Formula & Space group & Case & Functional & Remark & Result \\
\hline
Sr$_3$Ta$_4$O$_{12}$ & Im$\bar{3}$, cubic & - & DFT-r2SCAN & - & formation energy -3.23 eV/atom \\
CaSc$_4$Al$_5$ & P4/mmm, tetragonal & - & DFT-r2SCAN & - & elastic stiffness constant C$_{11}$ 85.8 GPa; elastic stiffness constant C$_{12}$ 60.8 GPa; elastic stiffness constant C$_{13}$ 60.7 GPa; elastic stiffness constant C$_{33}$ 86.7 GPa; elastic stiffness constant C$_{44}$ 84.6 GPa; elastic stiffness constant C$_{66}$ 88.9 GPa \\
V$_3$Ir$_5$ & Amm2, orthorhombic & - & DFT-r2SCAN & metallic, and in good metals electrons carry most of the heat & bulk/shear modulus ratio 1.85; longitudinal wave speed c$_L$ 5.65 km s⁻¹; v$_t$ 3.17 km s⁻¹; mean sound velocity v$_m$ 3.53 km s⁻¹; θ$_D$ 438 K; minimum phonon thermal conductivity 1.2 W/(m·K) \\
LaCoC$_2$ & Amm2, orthorhombic & - & DFT-r2SCAN & - & crystal density 6.77 g/cm3; formation energy with respect to competing phases 21 meV atom⁻¹; cohesive energy E$_c$ 6.26 eV/atom; D(E$_F$) 0.30 per eV per atom \\
indium(III) telluride & Cc, monoclinic & hole-type charge carriers & r2SCAN with spin–orbit coupling & The undoped crystal's own electrons and holes change the coefficient by 10 μV/K or more up to 10¹⁸ per cm³ at 900 K, and the second set's often at heavier doping and lower temperature too. Those values hang on the gap, and on giving electrons and holes the same relaxation time. r2SCAN usually makes a gap too narrow. HSE06 gives these bands a gap of 1.03 eV & Seebeck coefficient (1e+18 cm⁻³ doping, 900 K) 329 uV/K; Seebeck coefficient (1e+19 cm⁻³ doping, 900 K) 405 uV/K; Seebeck coefficient (1e+20 cm⁻³ doping, 900 K) 226 uV/K; Seebeck coefficient (1e+21 cm⁻³ doping, 900 K) 87 uV/K \\
PbRu$_2$O$_6$ & P$\bar{3}$1m, trigonal & - & DFT-r2SCAN & - & energy above the convex hull 0.0 meV atom⁻¹; cohesive energy E$_c$ 4.78 eV/atom; crystal density 6.90 g/cm3; formation energy per atom including spin-orbit coupling -1.135 eV/atom \\
SrSn$_2$NiF$_8$ & P2/m, monoclinic & - & MACE-MPA-0 (machine-learned potential) & without LO-TO splitting & highest-frequency Γ mode without LO–TO splitting 382 1/cm \\
C8H8HgN4S2 & Fdd2 & - & r2SCAN+rVV10 & - & hole effective mass along c 0.65 m_0; effective hole mass parallel to a 3.2 m_0; hole eff. mass (b direction) 34 m_0 \\
ZnWN2 & P63mc & - & DFT-r2SCAN & - & elastic stiffness constant C$_{11}$ 497 GPa; elastic stiffness constant C$_{12}$ 151 GPa; elastic stiffness constant C$_{13}$ 115 GPa; elastic stiffness constant C$_{33}$ 682 GPa; elastic stiffness constant C$_{44}$ 73.1 GPa \\
alpha-potassium bifluoride & I4/mcm, tetragonal & hydrogen vacancy (V$_{\mathrm{H}}$), under the most favorable growth conditions for the defect & r2SCAN with HSE06 band edges & - & energy of formation for net charge +1 with the electron chemical potential at the VBM -0.11 eV; energy of formation for net charge 0 with the electron chemical potential at the VBM 0.98 eV; energy of formation for net charge -1 with the electron chemical potential at the VBM 4.66 eV \\
Ta$_3$TeBr$_7$ & Cm, monoclinic & - & r2SCAN+rVV10 & - & V$_{zz}$ at the Te nucleus 1.83 ×10²¹ V/m²; EFG asymmetry parameter η at the Te site 0.03 \\
LiScO2 & I-42d & - & BLYP & - & direction-averaged optical dielectric constant 3.501; mean long-wavelength refractive index 1.871; refractive index difference n$_e$ − n$_o$ 0.098 \\
ordered CuAlTe$_{0.5}$S$_{1.5}$ & C2, monoclinic & tellurium vacancy (V$_{\mathrm{Te}}$) & r2SCAN with HSE06 band edges & - & E$_{ZPL}$ (hole capture, initial charge -1) 1.70 eV; lattice reorganization energy λ (h⁺ capture, initial q = -1) 0.55 eV; vertical emission energy for radiative hole capture by the -1 state 1.16 eV; emission linewidth at room temperature for hole capture by the -1 charge state 0.40 eV \\
HfSc$_2$B$_6$ & P6/mmm, hexagonal & - & HSE12 & - & minimum optical phonon frequency ω$_{min}$ at the Γ point (imaginary modes negative) 227.1 1/cm \\
Pd$_4$AuSn & C2/m, monoclinic & - & DFT-r2SCAN & - & plasma energy 5.75 eV; root mean square (RMS) electron velocity on the Fermi surface 7.00 ×10⁵ m/s; ρ$_0$ × λ 10.8 ×10⁻¹⁶ Ω m²; minimum plasma frequency 5.05 eV; plasma frequency along the direction where it is highest 6.08 eV; ρλ product along the best axis 9.72 ×10⁻¹⁶ Ω m² \\
Ta$_2$Mo$_2$CN$_3$ & Pmm2, orthorhombic & - & DFT-PBEsol & - & mean atomic volume 10.3 Å^3/atom \\
C6H11F6N2P & P21/c & - & r2SCAN+rVV10 & - & electron band mass 3.50 m_0 \\
Hf$_3$Cu$_2$ & I4/mmm, tetragonal & - & DFT-r2SCAN & - & V$_{zz}$ at the Cu nucleus 0.26 ×10²¹ V/m²; EFG asymmetry parameter η at the Cu site 0.00; Cu quadrupolar coupling constant C$_Q$ (absolute value) 1.40 MHz; highest ν$_{NQR}$(Cu) 0.700 MHz \\
rhombohedral SmSI (0001)/cubic GaAs (111)A, lattice match 3 & - & - & r2SCAN+rVV10 with HSE06 band edges & 4f levels left out & VBM of SmSI relative to GaAs -2.32 eV; CBM of SmSI relative to GaAs -0.453 eV \\
Fd-3m Ge(111) on C2/c Y2SiO5(10-1) & - & - & r2SCAN+rVV10 with HSE06 band edges & - & VBM of Ge relative to Y$_2$SiO$_5$ 3.47 eV; CBM of Ge relative to Y$_2$SiO$_5$ -2.42 eV \\
Sr$_3$Hg$_2$Tl & Cmmm, orthorhombic & - & r2SCAN+rVV10 & - & crystal density 7.70 g/cm3; formation energy with respect to competing phases 0 meV atom⁻¹; cohesive energy E$_c$ 2.19 eV/atom; D(E$_F$) 0.56 per eV per atom \\
NbPdAu & Pnma & - & DFT-r2SCAN & - & wavelength of the dip in R(λ) 410 nm; R at the reflectance dip 46 % \\
tellurium dioxide & C2/c, monoclinic & substitutional fluorine impurity at the oxygen site (F$_{\mathrm{O}}$), under the most favorable growth conditions for the defect & r2SCAN+rVV10 with HSE06 band edges & further charges may be stable & energy of defect formation with the Fermi level at the gap centre 0.72 eV \\
Ba2PdP3 & P21/c & - & r2SCAN+rVV10 & - & average volume of barium atoms by Bader partitioning 26.2 Å³; average volume of palladium atoms by Bader partitioning 22.9 Å³; average volume of phosphorus atoms by Bader partitioning 24.5 Å³ \\